Simulation summary

| Compound | Space group | Case | Theory | Tensile surface stress τ averaged over in-plane directions [N/m] |
|---|---|---|---|---|
| VAuGa | P4/nmm | (101) surface, ending in Au over V | r²SCAN | 0.5 |
| ZrTi3Cu2 | P4mm | (100) surface, ending in half a plane of Ti2Cu over ZrTiCu | r²SCAN | 2.4 |
| TiTa<sub>5</sub>C<sub>3</sub> (10-1) | C2/m, #12 | TiTa<sub>2</sub> termination above Ta<sub>6</sub>C<sub>6</sub> | r²SCAN | 2.0 |
| CaIrZn<sub>2</sub> (100) | Cmcm, #63 | CaIrZn<sub>2</sub> termination above CaIrZn<sub>2</sub> | r²SCAN | 1.3 |